DFT results

crystal, space group, system, functional, result
TaTiC2, "P4/mmm, no. 123", "neutral V_C, C-rich growth conditions, 1c site at fractional coordinates (0.5, 0.5, 0)", r2SCAN meta-GGA, formation energy before relaxation 1.47 eV; total magnetic moment change ΔM 0.0 μ_B
Nb3VS6, P6322, "neutral S vacancy, S-rich", r2SCAN meta-GGA, formation energy before relaxation 4.09 eV; total magnetic moment change ΔM 0.1 μ_B
In3Au3Ba, "Pmmn, no. 59", "neutral V_Ba, barium chemical potential at its upper limit", r2SCAN meta-GGA, formation energy before relaxation 3.62 eV
B-type gadolinium oxide, -, "neutral V_Gd, Wyckoff position 4i (0.47, 0, 0.19), Gd-rich limit", r2SCAN meta-GGA, formation energy before relaxation 14.52 eV; total magnetic moment change ΔM 6 μ_B